DFT results

formula  space group  functional  result
tetragonal Sr3Sc2O5I2  No. 139  r2SCAN+rVV10  net moment 0.00 μB/formula unit
Al2O(P2O7)  Imm2  r2SCAN meta-GGA  net magnetic moment 0.00 μB per formula unit
cubic LiSr2NiH6  No. 225  r2SCAN meta-GGA  total magnetic moment per formula unit 0.00 μB
Cu6InP3  Imm2  r2SCAN+rVV10  net magnetic moment 0.00 μB per formula unit